With r²SCAN+rVV10, we obtain for C5H11F3N2 (space group P-1) an a-axis hole mass mh,a of 14 m_e.
With r²SCAN+U, we obtain for iron orthotitanate (Fe2TiO4) (space group P2_1) a m*h (∥ [101]) of 36 m_e.
Calculations on C14H21NO4 (space group P-1) with r²SCAN+rVV10 yield an a-axis hole mass mh,a of 5.3 m_e and a hole effective mass at 8° from the b axis of 22 m_e.
With r²SCAN, we obtain for Bi1 O3 Sb1 (space group C2/c) a hole effective mass along the b axis of 0.94 m_e, a m*h (∥ [101]) of 1.1 m_e and a hole eff. mass (2° from [10−1]) of 4.2 m_e.
Calculations on Ac2 N6 P2 Ti1 (space group R-3m) with r²SCAN yield a mh* (ab plane) of 1.1 m_e and a hole effective mass along the c axis of 0.39 m_e.
With r²SCAN+rVV10, we obtain for BaSbTe2F (space group P4/nmm) a mh* (ab plane) of 0.057 m_e and a hole effective mass along the c axis of 7.6 m_e.
With r²SCAN, we obtain for Li4P2S6 (space group P-3m1) a mh* (ab plane) of 0.62 m_e and a hole effective mass along the c axis of 2.0 m_e.
With r²SCAN+rVV10, we obtain for TlTaOBr2Cl2 (space group C2) a hole effective mass at 4° from the c axis of 0.42 m_e, a hole effective mass along the b axis of 3.7 m_e and an effective mass of holes at 4° to the bc-plane normal of 4.0 m_e.